Simulation summary

[r2SCAN+SOC] ScNiP (Pnma), conduction electrons (remark: The undoped crystal's own electrons and holes change the coefficient by 10 μV/K or more up to 10²⁰ per cm³ at 300 K, up to 10²¹ at 600 K and up to 10²¹ at 900 K, and the second set's often at heavier doping and lower temperature too. Those values hang on the overlap, and on giving electrons and holes the same relaxation time. r2SCAN can close a real gap. HSE06 gives these bands no gap): Seebeck coefficient at 600 K (doping 1e+18 per cm³) = -34 μV/K, Seebeck coefficient at 600 K (doping 1e+19 per cm³) = -37 μV/K, Seebeck coefficient at 600 K (doping 1e+20 per cm³) = -62 μV/K, Seebeck coefficient at 600 K (doping 1e+21 per cm³) = -102 μV/K
[DFT-r2SCAN] Y6C3OS2 (C2/m): elastic constant (C11) = 225 GPa, elastic constant (C12) = 51.7 GPa, elastic constant (C13) = 63.4 GPa, elastic constant (C22) = 236 GPa, elastic constant (C23) = 64.9 GPa, elastic constant (C33) = 215 GPa
[DFT-r2SCAN] Y2AgO4 (I4/mmm): reflectance (450 nm) = 8 %, reflectance (550 nm) = 5 %, reflectance (633 nm) = 35 %, reflectance (650 nm) = 44 %
[DFT-r2SCAN] Sr3As2 (P-3m1), nonmagnetic calculation: calculated band gap = 1.46 eV